Al2O3, H migration by the interstitial mechanism, θ-phase, charge -1 by DFT-HSE06 (remark: this method missed its lab check) → migration barrier (along [0 1 0]) 1.29 eV